Simulation summary

DFT-LDA gives ZrNiCuAl (P6₃mc) a V/N of 14.2 A^3/atom. GGA-PBEsol gives LaZr₃ (P4/mmm) a lowest optical phonon frequency at Γ (imaginary shown as negative) of 60.11 cm-1, a phonon-limited basal-plane resistivity at 300 K of 53.73 μΩ·cm, a 300 K lattice-scattering resistivity along c of 71.00 μΩ·cm, a λe-ph of 1.407 and a conduction-electron mean free path at 300 K of 1.549 nm. r²SCAN gives K3Au5In (Imma) a PDOS(EF) of gold 5d orbitals per eV per atom of Au of 0.080, a PDOS(EF) of indium 5s orbitals per eV per atom of In of 0.068 and a PDOS(EF) of indium 5p orbitals per eV per atom of In of 0.34. r2SCAN with HSE06 band edges gives a Cl dopant on an O site in CaNb₂O₄ (Pbcm) (Wyckoff 4d, x = 0.49, y = 0.64, z = 0.25) (remark: further charges may be stable) a trap level Et − Ev (0/−1) of 1.06 eV. r2SCAN+U gives Cs₂PuI₆ (Fm-3m) a V/N of 48.2 A^3/atom. r²SCAN gives Ba₃Mg₄Sn₄ (Immm) an elastic modulus c11 of 74.6 GPa, an elastic modulus c12 of 28.1 GPa, an elastic modulus c13 of 15.6 GPa, an elastic modulus c22 of 67.4 GPa, an elastic modulus c23 of 11.9 GPa and an elastic modulus c33 of 93.1 GPa. r2SCAN+rVV10 predicts that Ba₃Sn₂Bi₂ (C2/m) has an avg. Bader charge (Ba) of 1.22 e, an avg. Bader charge (Sn) of -0.77 e and an avg. Bader charge (Bi) of -1.07 e. r²SCAN predicts that Rh(Se2O5)(SeO4) (Cc) has a shear modulus μ of 26.0 GPa, an E-modulus of 67.2 GPa, a ν of 0.29, a ρ_calc of 4.42 g/cm3, a bulk modulus −V(∂P/∂V) of 52.3 GPa and a universal elastic anisotropy (AU) of 1.1. r²SCAN gives SiGe (P3m1) (+4.5% biaxial (0001) strain at constant perpendicular cell length) a mean nearest-neighbour (NN) spacing of 2.435 Å, a shortest Si–neighbor distance in the first coordination shell of 2.425 Å and a maximum first-shell bond length around silicon of 2.488 Å. GGA-PBEsol gives a neutral Fe vacancy in Hf₂FeIr₂CuGa₂ (P-4m2) (32 atoms per supercell, pure elements as reference) a formation energy of -0.13 eV. rVV10 gives CH₇N₇O₄ (Pc) (biaxially strained by +0.75% in the (001) plane) (remark: doubtful) a conduction-band effective mass of 6.38 mₑ. r2SCAN+rVV10 with HSE06 band edges predicts that AgYTe₂(100) contacted by Pt(111), fit 3 (remark: this method failed a lab check: a barrier's change between two metals on one substrate) has an electron injection barrier of 0.962 eV and a hole injection barrier of 0.475 eV. r2SCAN+rVV10 with HSE06 band edges predicts that FeP₂(010) contacted by HfW₂(110) (remark: this method failed a lab check: a barrier's change between two metals on one substrate) has an electron injection barrier of 0.34 eV and a hole injection barrier of 1.27 eV. r2SCAN+rVV10 predicts that Si₄SO₁₀ (C2) has a theoretical energy band gap of 3.90 eV. r2SCAN with HSE06 band edges predicts that LaPt₅ on top of SiGe(100) (remark: this method failed its lab check) has an electron injection barrier of 0.76 eV and a hole injection barrier of 0.27 eV. r²SCAN gives MgHf₅N₆ (C2/m) a shear modulus μ of 180 GPa, an E-modulus of 439 GPa, a ν of 0.22, a ρ_calc of 12.2 g/cm3, a bulk modulus −V(∂P/∂V) of 261 GPa and a universal elastic anisotropy (AU) of 0.12. r²SCAN gives Y₂TaPt₄Ge₃ (C222) a DOS within ~0.4 eV of EF of 0.530 states/eV per atom. SevenNet-l3i5 (machine-learned potential) gives Cr3SnGe2 (P6/mmm) a bulk modulus B0 of 143 GPa. r2SCAN+U predicts that Cd₂NpMoO₈ (Cmmm) has an E above hull of 78 meV/atom and a ρ_calc of 7.11 g/cm3. SevenNet-l3i5+D3(BJ) (machine-learned potential) predicts that Rb₂CaMgF₆ (Fm-3m) has a lowest optical phonon frequency at Γ (imaginary shown as negative) of 71.21 cm-1. r²SCAN gives Mn₄GaGe₃ (R3) a net magnetic moment μ of 0.00 μB per atom. r²SCAN predicts that Y₂H₄Se (R-3m) has a valence-band hole effective mass within the ab plane of 0.12 mₑ and a hole effective mass along the c axis of 1.8 mₑ. HSE predicts that a defect pair of a Sn dopant on a Hf site and a Mg dopant on a Hf site in monoclinic HfO₂ (remark: the host may rearrange around Mg_Hf–Sn_Hf(+2); the host may rearrange around Mg_Hf(+2)) has a pairing energy (Fermi level at the host's own trapped hole's level, positive if bound) of 0.26 eV. r2SCAN+rVV10 with HSE06 band edges predicts that a Li dopant on a Ca site in Ba₂CaBi₂ (Cmc2₁) has an unpaired-electron count n_unp at a net charge of 0 of 1 and an unpaired-electron count n_unp at a net charge of -1 of 0.00. HSE gives an Al dopant on a Si site in amorphous Si₃₃.₃₃O₆₆.₆₇ (remark: this method failed its lab check; a learned potential made the glass; HSE06 spreads holes too much in silica) a standard deviation over sites of the 0/-1 transition level above the valence band edge of 0.30 eV. r²SCAN gives Rb₂NaCo(CN)₆ (P2₁/c) an elastic modulus c46 of 0.5 GPa. WC predicts that In₃Ga₂As₅ (I-4m2) (remark: doubtful: it includes the strain energy of another functional's geometry) has an enthalpy of formation of -0.23 eV atom⁻¹. PET-OMat-S (machine-learned potential) predicts that Mg₂Zn₃STe₄ (R3m) has a V/N of 29.5 A^3/atom. r²SCAN predicts that La₆RhO₁₂ (R-3) has a valence-band hole effective mass within the ab plane of 4.8 mₑ and a hole effective mass along the c axis of 6.5 mₑ. r2SCAN+U predicts that Na₇Co₂O₆ (Cc) has a valence-band separation Ev1 − Ev2 within the VBM spin channel of 0.00 eV and a magnitude of the VBM offset between spin channels of 0.13 eV. HSE gives ScZn₂Al₃ (P6/mmm) a V/N of 17.5 A^3/atom. r²SCAN predicts that a neutral Ru vacancy in La₂Ru₃Ge₅ (Ibam) (Wyckoff 8j, x = 0.09, y = 0.65, z = 0, ruthenium-rich growth) has a formation energy of 1.31 eV.